Computed values

monoclinic CsLiSO$_{3}$·2H$_{2}$O in No. 8 was studied in DFT-r2SCAN, where its net magnetic moment equals 0.00 μB/formula unit.
Within DFT (LDA), monoclinic CaO$_{4}$Ru$_{2}$S$_{2}$ in No. 5 is found to have a net magnetic moment of 0.00 μB/formula unit.
paraelectric hexagonal YMnO3 in P63/mmc was studied in PW91 (remark: other calculations of this phase find no net moment), where its net magnetic moment equals 4.00 μB/formula unit.
Within r²SCAN+rVV10, B3 MgTe is found to have a net magnetic moment of 0.00 μB/formula unit.
Within DFT-PBEsol, Fe4CoPdAu2 in I4/mmm (remark: another spin order may be lower) is found to have a net magnetic moment of 13.03 μB/formula unit.
PbI2 in Cccm was studied in r²SCAN+rVV10, where its net magnetic moment equals 0.00 μB/formula unit.
SrGdPt2 in Pmmn was studied in DFT-r2SCAN (remark: the magnetic order is undecided), where its net magnetic moment equals 0.00 μB/formula unit.
Within r²SCAN+D4, CdI2-type Te$_{2}$Zr is found to have a net magnetic moment of 0.00 μB/formula unit.